We ran r2SCAN on Pd4Co3B3 in P63mc, no. 186 and found that its maximum magnetic moment on an individual atom is 1.57 μB, its net magnetization is 0.47 T, its Fermi-level spin polarization magnitude is 5 % and its energy change from FM to the most stable non-FM ordering is 12.8 meV per magnetic atom. When Fe8Ni3TeO18 in Pc, no. 7 is calculated with r²SCAN+U, the maximum magnetic moment on an individual atom is 3.90 μB, the net magnetization is 0.00 T and the energy change from FM to the most stable non-FM ordering is -175 meV per magnetic atom.